Task: estimate the r2SCAN+rVV10 result for LiRhF$_4$ (lithium rhodium fluoride) in #12.
Answer: density 4.71 g/cm³ and cohesive energy 4.11 eV/atom

Q: What does PET-OMat-S (machine-learned potential) give for ordered Al$_{0.25}$In$_{0.75}$P in #215?
A: The volume is 25 Å³ per atom.